[r2SCAN meta-GGA] alpha-Al2O3 [R-3c], N on O's site next to Si on Al's site: lowest energy found relative to the nearest pair (charge 0, 3.22 Å apart) = 0.69 eV, lowest energy found relative to the nearest pair (charge 0, 3.43 Å apart) = 0.73 eV, lowest energy found relative to the nearest pair (charge 0, 3.56 Å apart) = 0.74 eV, lowest energy found relative to the nearest pair (charge 0, 3.86 Å apart) = 0.67 eV, lowest energy found relative to the nearest pair (charge 0, 4.16 Å apart) = 0.63 eV, lowest energy found relative to the nearest pair (charge 0, 4.33 Å apart) = 0.66 eV
[r2SCAN meta-GGA] zinc-blende SiGe, Si-site B next to Si-site Sb (B_Si–Sb_Si), ordered alloy: lowest energy found relative to the nearest pair (charge 0, 5.55 Å apart) = 0.12 eV
[r2SCAN meta-GGA] 2H-WS2 [P63/mmc], S-site Cl next to S-site N (Cl_S–N_S): lowest energy found relative to the nearest pair (charge 0, 4.44 Å apart) = 0.28 eV, lowest energy found relative to the nearest pair (charge 0, 4.74 Å apart) = 0.56 eV
[r2SCAN meta-GGA] 4H-SiC, Si-site Al next to a Si antisite on the C site (Al_Si–Si_C): lowest energy found relative to the nearest pair (charge -1, 3.15 Å apart) = -0.62 eV, lowest energy found relative to the nearest pair (charge -1, 3.61 Å apart) = -0.49 eV, lowest energy found relative to the nearest pair (charge -1, 4.4 Å apart) = -0.41 eV
[r2SCAN meta-GGA] CuAu-I ordered InGaAs2 [P-4m2], C on As's site next to Te on As's site, an ordered alloy: lowest energy found relative to the nearest pair (charge 0, 5.87 Å apart) = 0.14 eV, lowest energy found relative to the nearest pair (charge 0, 5.92 Å apart) = 0.14 eV
[r2SCAN meta-GGA] InGaZnO4 [P2/m], Ga-site Sn next to a Zn antisite on the Ga site (Sn_Ga–Zn_Ga), ordered alloy: lowest energy found relative to the nearest pair (charge 0, 4.51 Å apart) = 0.24 eV, lowest energy found relative to the nearest pair (charge 0, 4.61 Å apart) = 0.25 eV
[r2SCAN meta-GGA] 2H-AlN, Al-site Ca next to N-site O (Ca_Al–O_N): lowest energy found relative to the nearest pair (charge 0, 3.08 Å apart) = 1.10 eV, lowest energy found relative to the nearest pair (charge 0, 3.64 Å apart) = 1.04 eV, lowest energy found relative to the nearest pair (charge 0, 4.37 Å apart) = 0.98 eV
[r2SCAN meta-GGA] monoclinic ZrO2, O-site C next to Zr-site Sr (C_O–Sr_Zr): lowest energy found relative to the nearest pair (charge -4, 4.63 Å apart) = -0.77 eV, lowest energy found relative to the nearest pair (charge -4, 4.94 Å apart) = -0.90 eV